HSE06 hybrid DFT predicts that orthorhombic Ca₂CdAs₂ (#36) has a cell volume (Z = 4) of 513.6 Å³.
DFT (PBEsol) predicts that Zn2HfTiN4 (Pc) has a cell volume of 179.2 Å³ and a number of formula units Z of 2.
r2SCAN meta-GGA gives tetragonal YThN₂ (#141) a cell volume (Z = 4) of 257.0 Å³.
r2SCAN meta-GGA gives rhombohedral Sr₆ScGa(BO₃)₆ (#148) a cell volume (hexagonal axes, Z = 3) of 1141 Å³.
r2SCAN meta-GGA gives rhombohedral LaB₂C (#166) a cell volume (hexagonal axes) of 466.6 Å³, a number of formula units Z of 9 and a volume per atom of 12.96 Å³.
DFT (PBE) gives hexagonal Ba₂Hf₂P₃I₃ (#187) a cell volume of 335.4 Å³, a number of formula units Z of 1 and a volume per atom of 33.54 Å³.
r2SCAN meta-GGA gives monoclinic Zr₂CuSi₂ (#12) a cell volume of 326.8 Å³, a number of formula units Z of 4 and a volume per atom of 16.34 Å³.
r2SCAN+rVV10 predicts that Rb4CrNp3S8 (R-3m) has a cell volume (hexagonal axes, 48 atoms) of 1287 Å³.
SCAN gives orthorhombic Nb₂PtSi₂ (#71) a cell volume (10 atoms) of 151.4 Å³.
MACE-MPA-0 (machine-learned potential) predicts that Rb4Pd2As3P (Pm) has a cell volume of 313.4 Å³, a number of formula units Z of 1 and a volume per atom of 31.34 Å³.
DFT (PBEsol) gives rhombohedral MgHg₃S₂Te₂ (#160) a cell volume (hexagonal axes) of 706.1 Å³ and a number of formula units Z of 3.
SevenNet-l3i5 (machine-learned potential) predicts that orthorhombic aluminum monoselenide (#71) has a cell volume of 81.09 Å³ and a number of atoms in the cell of 4.
r2SCAN meta-GGA gives face-centered cubic titanium a cell volume of 69.71 Å³ and a number of atoms in the cell of 4.
r2SCAN+rVV10 gives orthorhombic Be₂ClF₇ (#40) a cell volume (Z = 4) of 542.4 Å³.
r2SCAN meta-GGA gives monoclinic Cr₈Se₁₃ (#12) a cell volume (Z = 4) of 1773 Å³.
r2SCAN meta-GGA gives tetragonal LiPdAu₆ (#139) a cell volume of 266.2 Å³, a number of formula units Z of 2 and a volume per atom of 16.64 Å³.
optB88-vdW predicts that Bi4SeTe5 (R-3m) has a cell volume (hexagonal axes) of 1071 Å³ and a number of atoms in the cell of 30.
AM05 gives Ca2MgAl3 (R-3m) a cell volume (hexagonal axes, 18 atoms) of 402.0 Å³.
r2SCAN+U gives NaMgNiAtO6 (P312) a cell volume (10 atoms) of 140.5 Å³.
DFT (PBEsol) gives LaRuCuB2 (I-4m2) a cell volume (10 atoms) of 141.9 Å³.
r2SCAN meta-GGA predicts that triclinic Fe₅CoP₂ (#1) has a cell volume of 180.5 Å³ and a number of formula units Z of 2.
r2SCAN meta-GGA predicts that orthorhombic Mn₂FeNi (#25) has a cell volume (Z = 1) of 40.88 Å³.
r2SCAN meta-GGA gives MnGa3 (Pnma) a cell volume of 253.6 Å³ and a number of formula units Z of 4.
rVV10 gives monoclinic HfTiPtS₆ (#8) a cell volume (18 atoms) of 373.3 Å³ and a volume per atom of 20.74 Å³.
r2SCAN meta-GGA predicts that delafossite InCuO2 (R-3m) has a cell volume (hexagonal axes, Z = 3) of 164.0 Å³.
r2SCAN+rVV10 gives rhombohedral Rb₄HCl₂ (#166) a cell volume (hexagonal axes, Z = 3) of 828.7 Å³.
PBE+U gives Sr2HfTiO6 (I4/m) a cell volume of 264.4 Å³ and a number of formula units Z of 2.
r2SCAN meta-GGA gives MgAl4SiP6 (P-421m) a cell volume of 493.9 Å³, a number of atoms in the cell of 24 and a volume per atom of 20.58 Å³.
PET-MAD-S 1.6 (machine-learned potential) predicts that spinel silicon nitride has a cell volume of 461.4 Å³, a number of formula units Z of 8 and a volume per atom of 8.239 Å³.
r2SCAN meta-GGA gives cubic B₄AsP₃ (#215) a cell volume of 97.00 Å³ and a number of formula units Z of 1.
DFT (PBE) predicts that Heusler LuPd2In (Fm-3m) has a cell volume of 304.5 Å³ and a number of atoms in the cell of 16.
r2SCAN+U+rVV10 gives tetragonal strontium nickel molybdate a cell volume (20 atoms) of 241.6 Å³ and a volume per atom of 12.08 Å³.